* amorphous Si0.7Al0.2Ta0.1O1.95: a learned potential density 2.776 g/cm³, number density 66.351 atoms/nm³, mean coordination of the cations 4.107